Simulation summary

r²SCAN gives ordered Na<sub>0.5</sub>Li<sub>0.5</sub>CuF<sub>4</sub> (I422, #97) a minimum Cu–F interatomic distance of 1.76 Å, a minimum Li–F interatomic distance of 2.26 Å and a minimum Na–F interatomic distance of 2.34 Å.
r2SCAN+rVV10 shifted to the HSE06 gap gives C<sub>13</sub>H<sub>20</sub>Cl<sub>2</sub>N<sub>2</sub>Ru (Cc, #9) a refractive index at 589 nm at 34° to the c axis of 1.78, a refractive index at 589 nm in a direction 38° from the a axis of 1.82 and a real part of the refractive index for E ∥ b at 589 nm of 1.82.
HSEsol predicts that hafnium ditelluride (C2/m, #12) has a mean density of states in a window of roughly ±0.4 eV centred on E<sub>F</sub> of 0.142 states/eV per atom.
r²SCAN gives CuYSrSe<sub>3</sub> (Pnma, #62) an electron effective mass along [010] of 0.35 m_0, a m<sub>e</sub>*[001] of 0.96 m_0 and an electron effective mass along the a axis of 1.0 m_0.
r2SCAN with HSE06 band edges gives V<sub>Nb</sub> in Nb<sub>2</sub>Ca<sub>4</sub>O<sub>9</sub> (P2<sub>1</sub>/c, #14) (site multiplicity 4, Wyckoff letter e, coordinates 0.33 0.51 0.16) a (+3/+2) thermodynamic transition level above the valence band edge of 1.53 eV, a (+3/+2) thermodynamic transition level below the conduction band edge of 3.41 eV, a (-1/-2) thermodynamic transition level above the valence band edge of 1.67 eV, a (-1/-2) thermodynamic transition level below the conduction band edge of 3.28 eV, a (-2/-3) thermodynamic transition level above the valence band edge of 2.11 eV and a (-2/-3) thermodynamic transition level below the conduction band edge of 2.84 eV.
r2SCAN+rVV10 gives amorphous Al<sub>23.2</sub>Si<sub>18.3</sub>O<sub>32.8</sub>N<sub>25.7</sub> (remark: a learned potential made the glass; this method failed its lab check; its conductivities tend to be low) a κ<sub>AF</sub>(600 K) of 1.67 W/m·K.
r²SCAN predicts that Ni2GeSi (P21/m) (spin-orbit: if heavy) has a r2SCAN resistivity of a square wire of width 8 nm at room temperature, including any spin-orbit correction of 18.5 μΩ cm.
r²SCAN predicts that AuPtGe<sub>3</sub> (C2/m, #12) has a product of resistivity and electron mean free path along the least favourable axis of 25.3 ×10⁻¹⁶ Ω m².
r²SCAN predicts that VNbCaO<sub>6</sub> (P-1, #2) (P-1 chemical order, 33% hetero-pairs) has a crystallographic density D<sub>x</sub> of 3.925 g cm⁻³, a mean nearest-neighbour (NN) spacing of 1.838 Å, a lattice parameter a of 5.213 Å, a lattice parameter b of 7.101 Å and a unit-cell edge length c of 7.385 Å.
r2SCAN+rVV10 with HSE06 band edges gives R-3m Bi3Se4(0001) on Pnma GaO2H(100) (remark: this method failed a lab check: a barrier's change between two metals on one substrate) an n-type SBH of 1.73 eV and a p-type SBH of 3.79 eV.
r2SCAN+rVV10 predicts that K3Pu3SnSe8 (R-3m) has a magnitude of the Pu spin magnetic moment with spin-orbit coupling of 4.52 Bohr magnetons and a net spin magnetisation including spin-orbit coupling of 14.00 μB per formula unit.
r²SCAN predicts that ordered Sn<sub>0.5</sub>Ge<sub>0.25</sub>Si<sub>0.25</sub> (I-42d, #122) has a ratio of bulk modulus to shear modulus of 1.50, a longitudinal sound velocity of 4.71 km/s, a shear wave velocity of 2.80 km/s, a Debye sound velocity v<sub>D</sub> of 3.10 km/s, a Θ<sub>D</sub> of 304 K and a minimum lattice contribution to the thermal conductivity of 0.62 W/m·K.
r2SCAN+rVV10 gives C19H15N3O2 (P-1) an average QTAIM atomic volume of C of 9.7 Å3, an average QTAIM atomic volume of H of 6.6 Å3, an average QTAIM atomic volume of O of 14.3 Å3 and an average QTAIM atomic volume of N of 15.5 Å3.
GGA-PBEsol predicts that ordered Sc<sub>0.25</sub>Al<sub>0.75</sub>N (P3m1, #156) ((0001) in-plane biaxial strain of -1%) has a lowest zone-centre optic mode frequency (negative when imaginary) of 111.8 1/cm, an average lattice thermal conductivity at room temperature of 94.69 W/m·K, a κ<sub>ph</sub>(300 K) perpendicular to the c axis of 121.1 W/m·K, a lattice thermal conductivity in the c direction at room temperature of 41.90 W/m·K and an isotopically pure lattice thermal conductivity κ<sub>pure</sub> at room temperature, averaged over x, y and z of 94.76 W/m·K.
r2SCAN+rVV10 gives a TiN(001)/Ti-terminated aluminium diboride-structured TiB<sub>2</sub>(0001) stack an interfacial work of separation of 3.15 J/m^2, a work of adhesion (capped at twice the metal surface energy) of 3.15 J/m^2, a wetting angle of 40 deg and a metal–substrate distance of 2.04 Å.
r2SCAN+rVV10 predicts that Hg<sub>2</sub>CaRb<sub>2</sub>Se<sub>4</sub> (C2/m, #12) has a formation enthalpy of -1.14 eV/atom.
r2SCAN and HSE06 predicts that BaLaCuO<sub>5</sub>B (P4bm, #100) has a strongest IR peak position of 1244 1/cm, an infrared intensity I<sub>IR</sub> of the strongest IR-active phonon of 1610 km/mol, a summed IR intensity ΣI_IR of 7333 km/mol and a max. polar LO freq. of 1323 1/cm.
r2SCAN+rVV10 predicts that RuLiRb<sub>2</sub>Br<sub>6</sub> (C2/m, #12) has a per-atom electron population of the occupied Rb(4p) states of 6.0, a centre of gravity of the occupied Rb 4p states with respect to the top of the valence band of -10.52 eV, a per-atom electron population of the occupied Ru(4d) states of 6.8, a centre of gravity of the occupied Ru 4d states with respect to the top of the valence band of -2.24 eV, a per-atom electron population of the occupied Br(4p) states of 5.5 and a centre of gravity of the occupied Br 4p states with respect to the top of the valence band of -2.74 eV.
HSE06 predicts that O<sub>P</sub> in BaP<sub>8</sub> (P-1, #2) (2i site at (0.1, 0.38, 0.67)) has a (+1/-1) thermodynamic transition level above the valence band edge of 0.55 eV and a (+1/-1) thermodynamic transition level below the conduction band edge of 0.90 eV.
r²SCAN predicts that NaBiS2 (I41/amd) (remark: doubtful) has a static ε<sub>r</sub> of 39.8.
LDA gives L12 MnNi3 (Pm-3m) a magnetic moment of 0.97 Bohr magnetons per atom. In the lab, MnNi3 (Pm-3m) shows a saturation moment per atom of 1.02 μB (Cu3Au type (L1_2)).
r2SCAN+rVV10 predicts that Rh<sub>2</sub>Ge<sub>3</sub>Te<sub>3</sub> (Cc, #9) has a formation enthalpy of -0.31 eV/atom.
r²SCAN predicts that AlPt<sub>12</sub>Sc<sub>3</sub> (P4/mmm, #123) has an unscreened intraband plasma energy of 4.00 eV, a lowest of the three principal unscreened plasma energies of 3.20 eV, a lowest plasmon energy of 21.37 eV, a solar absorptivity of the opaque material of 42 %, a visible light transmittance of a 10 nm film of 12 % and a width of the hyperbolic region of 0.00 eV.
r²SCAN gives ScMgYS<sub>4</sub> (Imma, #74) a phonon free energy at 50 K of 40 meV per atom, a phonon free energy at 100 K of 38 meV per atom, a phonon free energy at 200 K of 24 meV per atom, a phonon free energy at 298 K of 1 meV per atom, a phonon free energy at 600 K of -113 meV per atom and a phonon free energy at 1000 K of -323 meV per atom.